Calculated properties

cubic Na$_{8}$SO$_{3}$ (space group Pm$\bar{3}$m)
functional: PBEsol
CBM effective mass: 0.31 m_0

trigonal YAlN$_{2}$ (space group P3m1), (0001) plane strained biaxially by -1%
functional: PBEsol
CBM effective mass: 0.26 m_0